Calculated properties

| Formula | Space group | Theory | Magnetic moment per atom [μB per atom] |
|---|---|---|---|
| RaPdH3 | I4/mmm | DFT-r2SCAN | 0.00 |